Calculated properties

[GGA-PBEsol] NbLiSeO6 (No. 146): unit cell volume (hexagonal axes, 27 atoms) = 281.6 Å³
[r²SCAN] copper magnesium oxide Cu3Mg5O8 (No. 49): unit cell volume = 299.8 Å³, number of atoms in the cell = 32
[MACE-MPA-0 (machine-learned potential)] magnesium indium nitride MgIn2N2 (No. 166): conventional cell volume (hexagonal axes) = 226.4 Å³, number of formula units Z = 3
[r²SCAN] intermetallic TiNi3Al2 (No. 164): unit cell volume (12 atoms) = 147.1 Å³, volume per atom = 12.26 Å³
[r²SCAN] beryllium magnesium tin arsenide BeMgSn2As4 (No. 82): volume of the unit cell = 397.0 Å³, number of atoms in the cell = 16
[r²SCAN] intermetallic Zr6Fe17Ir6 (No. 225): volume of the conventional unit cell (Z = 4) = 1743 Å³
[BEEF-vdW] hafnium aluminum carbide HfAlC2 (No. 123): unit cell volume = 46.10 Å³, number of formula units Z = 1, volume per atom = 11.52 Å³
[PET-OMat-S (machine-learned potential)] NaNCO (No. 160): volume of the unit cell (hexagonal axes, Z = 3) = 177.7 Å³, volume per atom = 14.80 Å³
[r²SCAN] GdCoP (I41md): unit-cell volume = 206.3 Å³, number of formula units Z = 4
[r²SCAN] HfRhIn (P-62m): volume of the unit cell (Z = 3) = 165.7 Å³, volume per atom = 18.41 Å³
[r²SCAN] half-Heusler IrZrSb: conventional cell volume = 253.7 Å³, number of atoms in the cell = 12
[r²SCAN] Zr2CSn MAX phase (P63/mmc): volume of the unit cell = 144.7 Å³, number of formula units Z = 2
[SOGGA11] GaSr2SiP (No. 11): unit cell volume = 301.4 Å³, number of atoms in the cell = 10
[r²SCAN-L] pyrite-type NiSe2 (No. 205): cell volume V = 211.0 Å³, number of formula units Z = 4
[Stillinger-Weber (force field)] ordered ZnTe0.75Se0.25 (No. 215): unit cell volume (8 atoms) = 215.1 Å³
[r²SCAN+rVV10] Rb3HI2 (No. 164): cell volume (Z = 1) = 246.7 Å³
[MACE-MPA-0 (machine-learned potential)] strontium vanadium antimonide SrVSb2 (No. 166) (remark: doubtful: it relaxed to a cell whose proportions differ from the given one's by over 8%): unit cell volume (hexagonal axes, Z = 3) = 333.0 Å³
[rVV10] Mo3Se2Te4 (P-6m2): volume of the conventional unit cell = 228.7 Å³, number of atoms in the cell = 9
[PET-MAD-S 1.6+D3(BJ) (machine-learned potential)] ordered InAs0.4Sb0.6 (No. 8): volume of the conventional unit cell = 633.1 Å³, number of atoms in the cell = 20
[WC] rubidium thallium fluoride Rb4TlF5 (No. 79): unit cell volume = 439.7 Å³, number of atoms in the cell = 20
[PBE+D3(BJ)] NbPBr (P3m1): unit cell volume (3 atoms) = 60.10 Å³
[GGA-PBEsol] intermetallic RuIrPtNi (No. 47): cell volume V (4 atoms) = 53.18 Å³, volume per atom = 13.30 Å³
[r²SCAN] intermetallic AcNiSn3 (No. 65): cell volume (Z = 4) = 512.0 Å³
[PET-OMAD-S (machine-learned potential)] silver indium cobalt oxide Ag3In2CoO6 (No. 12): unit-cell volume (24 atoms) = 317.3 Å³, volume per atom = 13.22 Å³
[r²SCAN] TlPb6MnFeSi6O21 (R-3): unit-cell volume (hexagonal axes, 216 atoms) = 3108 Å³
[r²SCAN] yttrium niobium oxide YNbO4 (No. 13): volume of the conventional unit cell (Z = 2) = 146.7 Å³
[r²SCAN+rVV10] Fe2TeO6 (No. 4): volume of the conventional unit cell (Z = 2) = 193.1 Å³, volume per atom = 10.73 Å³
[r²SCAN] lithium tin bromide LiSnBr3 (No. 161): unit-cell volume (hexagonal axes, Z = 6) = 909.6 Å³
[MACE-MPA-0 (machine-learned potential)] Al2CoIr2FeTi2 (No. 115): unit cell volume (Z = 1) = 108.4 Å³
[HSE] aluminum chromium vanadium oxide AlCrV2O6 (No. 73): unit cell volume = 783.2 Å³, number of formula units Z = 8
[GGA-PBEsol] Sn3Ga3Au2CuZr3 (No. 2): unit-cell volume = 220.5 Å³, number of formula units Z = 1
[PET-OMat-S+D3(BJ) (machine-learned potential)] La2FeCoO6 (R-3): unit-cell volume (hexagonal axes, 30 atoms) = 346.2 Å³